Simulation summary

Crystal  Symmetry  System  Theory  Remark  Defect formation energy at mid-gap [eV]
Ag2GaBO4  I-4, #82  V_{O}, in equilibrium with the host's decomposition products  r2SCAN with HSE06 band edges  further charges may be stable  1.91